DFT results

DFT-r2SCAN run on LaCo5Al2 (I4/mmm) (remark: another spin order may be lower) finished: total magnetic moment per formula unit = 4.54 μB
DFT-r2SCAN run on BaPd4AlSi2 (P4/mmm) finished: magnetic moment = 0.00 μB/formula unit
r2SCAN+rVV10 run on HfMoP (P-62m) finished: magnetic moment = 0.00 μB/formula unit
DFT-HSE06 run on HBO2 (Pmn21) finished: magnetic moment per formula unit = 0.00 μB
DFT-r2SCAN run on Sr2YNi3O7 (Pmm2) finished: total spin moment per formula unit = 0.00 μB
DFT-HSE06 run on SrPb3V2O8 (Amm2) (remark: another spin order may be lower) finished: net magnetic moment = 2.00 μB/formula unit
DFT-r2SCAN run on SrPd2Zn (R-3m) finished: total magnetic moment = 0.00 μB/formula unit
LDA (VWN) run on WFeCo4 (F-43m) (remark: another spin order may be lower) finished: magnetic moment = 4.75 μB/formula unit
r2SCAN+D3(BJ) run on 1T-VSe2 (P-3m1) finished: total magnetic moment = 1.07 μB per formula unit
DFT-r2SCAN run on TiNbGaC (P63mc) finished: magnetic moment = 0.00 μB per formula unit
DFT-r2SCAN run on Cu3PSe4 (I-42m) finished: magnetic moment = 0.00 μB/formula unit
DFT-HSE06 run on CrCd3 (Pm-3m) (remark: not the ground state) finished: total magnetic moment per formula unit = 4.39 μB